We ran r²SCAN+rVV10 on magnesium tin fluoride (MgSn2F6) [C2, #5] and found that its total spin moment is 0.00 μB/formula unit.

When BaLaNi2N2 [Pmn21] is calculated with r2SCAN, the total spin moment is 0.00 μB/formula unit.

When SrAlSbTe4 [P2/c, #13] is calculated with r2SCAN, the total spin moment is 0.00 μB/formula unit.

When neptunium monotelluride (NpTe) [Fm-3m, #225] is calculated with r2SCAN, the total spin moment is 0.00 μB/formula unit.